With HSE06, we obtain for orthorhombic SiAs2 a computed band gap of 1.5 eV.

With rSCAN, we obtain for KZnP (space group P6_3/mmc, No. 194) a computed band gap of 1.2 eV.

Calculations on C16H12N6O6 (space group P2_1/c, No. 14) with HSE06 yield a computed band gap of 2.3 eV.

With HSE06, we obtain for HfSnO4 (space group P2/c) a computed band gap of 5.2 eV.

With TASK, we obtain for MnRh2Ga (space group I4/mmm, No. 139) a computed band gap of 0.0 eV.

Calculations on Li4Si2H (space group Cmmm) with r2SCAN yield a computed band gap of 0.0 eV.

Calculations on LaCaAuAg (space group F-43m, No. 216) with HSE06 yield a computed band gap of 0.0 eV.

Calculations on Bi8Te3 (space group R-3m, No. 166) (-1% biaxial strain in the (0001) plane) with HSE06 yield a computed band gap of 0.0 eV.

Calculations on Cs4RhO4 (space group C2/m, No. 12) with N12 yield a computed band gap of 0.5 eV.

Calculations on MoW2Mn6Pt3 (space group C2/m, No. 12) with r2SCAN (remark: doubtful) yield a computed band gap of 0.0 eV.

Calculations on PtGaSi (space group P4/nmm, No. 129) with LDA+SOC yield a computed band gap of 0.0 eV.

With HSE06, we obtain for In2Al2PAs3 (space group Cmm2) (-3% biaxial strain in the (001) plane) a computed band gap of 1.7 eV.

With HSE06, we obtain for InTaSe4 (space group C2/m, No. 12) a computed band gap of 0.2 eV.

Calculations on LaZnPO (space group R-3m) (-4.5% uniaxial strain along [11-20]) with HSE03 yield a computed band gap of 1.5 eV. As measured, unstrained LaZnPO (P4/nmm) has a band gap of 1.5 eV (approximate).

With HSE06, we obtain for Mg2AlNbO6 (space group R3, No. 146) a computed band gap of 5.4 eV.

Calculations on Rb2MgCdAs2 (space group P-4m2, No. 115) with r2SCAN+rVV10 yield a computed band gap of 0.9 eV.

With LDA, we obtain for Co2C (space group Pnnm, No. 58) a computed band gap of 0.0 eV.

With PBEsol, we obtain for Sr2ZnS2F2 (space group P-4m2, No. 115) a computed band gap of 2.6 eV.

With HSE06, we obtain for K2PuPd3H12 (space group R-3m, No. 166) a computed band gap of 0.0 eV.

With r2SCAN, we obtain for SrCaGa4O8 (space group Imm2, No. 44) a computed band gap of 3.7 eV.

Calculations on Ba7In2Se6F8 (space group C2/m, No. 12) with HSE06 yield a computed band gap of 2.2 eV.

With GW (G₀W₀@r2SCAN), we obtain for Ba2P2TeO9 (space group P-1, No. 2) a computed band gap of 6.3 eV.

With HSE06, we obtain for NaZnAlF6 (space group P-31c, No. 163) a computed band gap of 8.2 eV.

Calculations on ZrZn (space group P4/mmm) with HSE06 yield a computed band gap of 0.0 eV.

With HSE06, we obtain for BeSn4SSe4 (space group R3m) (on the lattice of BeZn4SSe4) a computed band gap of 0.0 eV.

With r2SCAN+rVV10, we obtain for BaGa2Te2Se2 (space group Cccm, No. 66) a computed band gap of 1.3 eV.

With LDA, we obtain for BaSrCu2S2F2 (space group P4mm, No. 99) a computed band gap of 1.6 eV.

With HSE06, we obtain for Cs2AsBrCl6 (space group Fm-3m, No. 225) a computed band gap of 0.6 eV.

With PBEsol+DMFT, we obtain for Rh2AgGe (space group P4/mmm, No. 123) (P4/mmm order with 33% unlike pairs) a computed band gap of 0.0 eV.

Calculations on TiRh2Sn (space group Immm, No. 71) with HSE06 yield a computed band gap of 0.0 eV.

Calculations on ordered W0.5Mo0.5O3 (space group P-1, No. 2) with r2SCAN+rVV10 yield a computed band gap of 2.3 eV.

Calculations on Rb2V3Cl8 (space group C2/m, No. 12) with r2SCAN+U+rVV10 yield a computed band gap of 3.1 eV.